DFT results

| Formula | Symmetry | Functional | Result |
|---|---|---|---|
| lithium thioantimonate | Pmn21 | an optimally tuned hybrid (PBE-based, with a spin-orbit correction) | calculated excess of the least direct gap over the band gap, by the optimally tuned hybrid 0.06 eV |
| MnTe5Zn4 | Cm | r²SCAN | mean spins with what they induce (Mn) 4.93 μB |